DFT results

We ran MACE-MPA-0 (machine-learned potential) on PtCu3 [Pm-3m] and found that its cell volume V (Z = 1) is 51.92 Å³ and its volume per atom is 12.98 Å³. When D022 tantalum trialuminide [I4/mmm] is calculated with PET-OMat-S (machine-learned potential), the conventional cell volume is 128.0 Å³ and the number of formula units Z is 2. We ran r2SCAN on L12 InMg₃ [Pm3̄m] and found that its unit-cell volume (4 atoms) is 88.92 Å³. When SrPdZnGa [R3m] is calculated with r2SCAN, the cell volume (hexagonal axes) is 273.5 Å³ and the number of formula units Z is 3.